DFT results

crystal	space group	theory	result
RhPd$_{2}$Sn$_{4}$	No. 12	DFT-r2SCAN	hull distance 67 meV atom⁻¹; cohesive energy 4.21 eV atom⁻¹; DOS at the Fermi level 0.33 per eV per atom; unrenormalised electronic heat capacity coefficient 5.53 mJ/(mol K²); calculated density 9.08 g/cm^3; energy of formation including the spin-orbit interaction -0.390 eV atom⁻¹
Ag$_{2}$InSbSe$_{4}$	No. 119	DFT-r2SCAN	hull distance 71 meV atom⁻¹; cohesive energy 2.92 eV atom⁻¹; DOS at the Fermi level 0.24 per eV per atom; unrenormalised electronic heat capacity coefficient 4.48 mJ/(mol K²); calculated density 6.90 g/cm^3; energy of formation including the spin-orbit interaction -0.314 eV atom⁻¹
Ca5RhAu4	P4/mmm	DFT-r2SCAN	hull distance 48 meV atom⁻¹; cohesive energy 3.67 eV atom⁻¹; DOS at the Fermi level 0.55 per eV per atom; unrenormalised electronic heat capacity coefficient 13.0 mJ/(mol K²); calculated density 8.00 g/cm^3; energy of formation including the spin-orbit interaction -0.720 eV atom⁻¹
Nb6CoSn2	P-62m	DFT-r2SCAN	hull distance 104 meV atom⁻¹; cohesive energy 5.65 eV atom⁻¹; DOS at the Fermi level 0.48 per eV per atom; unrenormalised electronic heat capacity coefficient 10.26 mJ/(mol K²); calculated density 8.64 g/cm^3; energy of formation including the spin-orbit interaction -0.119 eV atom⁻¹
CuIn$_{2}$AsS$_{2}$	No. 119	DFT-r2SCAN	hull distance 34 meV atom⁻¹; cohesive energy 3.43 eV atom⁻¹; DOS at the Fermi level 0.004 per eV per atom; unrenormalised electronic heat capacity coefficient 0.06 mJ/(mol K²); calculated density 5.08 g/cm^3
Hf3Mn2Pt	P4/mmm	DFT-r2SCAN	hull distance 113 meV atom⁻¹; cohesive energy 5.61 eV atom⁻¹; DOS at the Fermi level 0.35 per eV per atom; unrenormalised electronic heat capacity coefficient 4.92 mJ/(mol K²); calculated density 14.21 g/cm^3; energy of formation including the spin-orbit interaction -0.410 eV atom⁻¹
Pt5Cu6Au	Cmmm	DFT-r2SCAN	hull distance 19 meV atom⁻¹; cohesive energy 4.75 eV atom⁻¹; DOS at the Fermi level 0.49 per eV per atom; unrenormalised electronic heat capacity coefficient 13.8 mJ/(mol K²); calculated density 15.78 g/cm^3; energy of formation including the spin-orbit interaction -0.138 eV atom⁻¹
VCoPt$_{6}$	No. 123	DFT-r2SCAN	hull distance 0.0 meV atom⁻¹; cohesive energy 5.79 eV atom⁻¹; DOS at the Fermi level 0.84 per eV per atom; unrenormalised electronic heat capacity coefficient 15.76 mJ/(mol K²); calculated density 18.22 g/cm^3; energy of formation including the spin-orbit interaction -0.335 eV atom⁻¹